{"formula": "Zn₄SeS₃", "sg": "R3m", "case": "electrons in the conduction band", "xc": "HSE06 + SOC", "Seebeck coefficient at 900 K and a carrier concentration of 1e+18 cm⁻³ [μV K⁻¹]": -425, "Seebeck coefficient at 900 K and a carrier concentration of 1e+19 cm⁻³ [μV K⁻¹]": -233, "Seebeck coefficient at 900 K and a carrier concentration of 1e+20 cm⁻³ [μV K⁻¹]": -84}